monoclinic Cs4AsH (C2/c) by HSE06 -> volume of the conventional unit cell 1122 Å³, number of formula units Z 4